Simulation summary

monoclinic AgCuZn4 (C2/m) by vdW-DF-cx → density of states within about 0.2 eV of the Fermi level 0.214 states/eV per atom
rhombohedral TiF (titanium(I) fluoride) (R-3m), (0001) biaxial strain, ε = -2% by rVV10 → density of states within about 0.2 eV of the Fermi level 0.350 states/eV per atom, mean Fermi velocity 1.824 10⁵ m/s, energy relative to the unstrained cell 8.703 meV/atom, mean in-plane stress, positive in tension -5.314 GPa